Crystal & Symmetry & Case & Method & Work function [eV] \\
\hline
famatinite Cu3SbS4(0 0 1) & I-42m, #121 & outermost layer a half layer of Cu, subsurface 2 S & r2SCAN & 4.92 \\